crystal	symmetry	method	result
Ga2NiW3C	Fd-3m	r2SCAN meta-GGA	cell volume (112 atoms) 1425 Å³
BeMgSi2Sb4	I-4	r2SCAN meta-GGA	unit-cell volume (Z = 2) 437.6 Å³
ZrYP2	C2/m	DFT (PBEsol)	cell volume 157.6 Å³; number of formula units Z 2
ZrBaN2	P4/nmm	HSE06 hybrid DFT	cell volume 144.8 Å³; number of atoms in the cell 8; volume per atom 18.10 Å³